CaSnS<sub>3</sub> in R-3, rhombohedral (at a temperature of 600 K) was studied in r2SCAN, where its lattice thermal conductivity within one 100 nm grain (a) equals 1.6 W/(m K), its lattice thermal conductivity within one 100 nm grain (b) equals 1.6 W/(m K) and its lattice thermal conductivity within one 100 nm grain (c) equals 1.4 W/(m K). Within r2SCAN, PrPS<sub>4</sub> in I4<sub>1</sub>/acd, tetragonal (at a temperature of 600 K) is found to have a lattice thermal conductivity within one 100 nm grain (a) of 0.87 W/(m K), a lattice thermal conductivity within one 100 nm grain (b) of 0.87 W/(m K) and a lattice thermal conductivity within one 100 nm grain (c) of 0.89 W/(m K). Gd4Zr3O12 in P-1 (at 600 K) was studied in r2SCAN, where its lattice thermal conductivity within one 100 nm grain (a) equals 2.4 W/(m K), its lattice thermal conductivity within one 100 nm grain (b) equals 2.8 W/(m K) and its lattice thermal conductivity within one 100 nm grain (c) equals 2.3 W/(m K). Within r2SCAN, AgCuIn<sub>2</sub>Sn<sub>2</sub>S<sub>8</sub> in Imm2, orthorhombic (at a temperature of 300 K) is found to have a lattice thermal conductivity within one 100 nm grain (a) of 1.1 W/(m K), a lattice thermal conductivity within one 100 nm grain (b) of 0.86 W/(m K) and a lattice thermal conductivity within one 100 nm grain (c) of 1.0 W/(m K). Within r²SCAN+U, NiAlCrO4 in P41 (at 300 K) is found to have a lattice thermal conductivity within one 100 nm grain (a) of 6.3 W/(m K), a lattice thermal conductivity within one 100 nm grain (b) of 6.3 W/(m K) and a lattice thermal conductivity within one 100 nm grain (c) of 6.8 W/(m K). Within r²SCAN+rVV10, CaAgTaS<sub>4</sub> in Cmcm, orthorhombic (at a temperature of 300 K) is found to have a lattice thermal conductivity within one 100 nm grain (a) of 0.67 W/(m K), a lattice thermal conductivity within one 100 nm grain (b) of 0.65 W/(m K) and a lattice thermal conductivity within one 100 nm grain (c) of 1.2 W/(m K). Within r2SCAN, Bi<sub>2</sub>Mg<sub>4</sub>O<sub>9</sub> in P-3c1, trigonal (at a temperature of 300 K) is found to have a lattice thermal conductivity within one 100 nm grain (a) of 4.2 W/(m K), a lattice thermal conductivity within one 100 nm grain (b) of 4.2 W/(m K) and a lattice thermal conductivity within one 100 nm grain (c) of 4.0 W/(m K). MgIn<sub>2</sub>(BO<sub>3</sub>)<sub>2</sub> in P-1, triclinic (at a temperature of 600 K) was studied in r2SCAN, where its lattice thermal conductivity within one 100 nm grain (a) equals 2.6 W/(m K), its lattice thermal conductivity within one 100 nm grain (b) equals 1.7 W/(m K) and its lattice thermal conductivity within one 100 nm grain (c) equals 1.2 W/(m K). beta-K<sub>2</sub>Te<sub>2</sub> in P6<sub>3</sub>/mmc, hexagonal (at a temperature of 300 K) was studied in r²SCAN+rVV10, where its lattice thermal conductivity within one 100 nm grain (a) equals 0.53 W/(m K), its lattice thermal conductivity within one 100 nm grain (b) equals 0.53 W/(m K) and its lattice thermal conductivity within one 100 nm grain (c) equals 0.38 W/(m K). Within r2SCAN, Al3O3N in Pnma (at 600 K) is found to have a lattice thermal conductivity within one 100 nm grain (a) of 12 W/(m K), a lattice thermal conductivity within one 100 nm grain (b) of 11 W/(m K) and a lattice thermal conductivity within one 100 nm grain (c) of 11 W/(m K). Mg<sub>2</sub>RhIrO<sub>6</sub> in R3, rhombohedral (at a temperature of 600 K) was studied in r2SCAN, where its lattice thermal conductivity within one 100 nm grain (a) equals 3.5 W/(m K), its lattice thermal conductivity within one 100 nm grain (b) equals 3.5 W/(m K) and its lattice thermal conductivity within one 100 nm grain (c) equals 4.1 W/(m K). Within r2SCAN, MgHfWO6 in P42nm (at 600 K) is found to have a lattice thermal conductivity within one 100 nm grain (a) of 2.6 W/(m K), a lattice thermal conductivity within one 100 nm grain (b) of 2.6 W/(m K) and a lattice thermal conductivity within one 100 nm grain (c) of 2.3 W/(m K).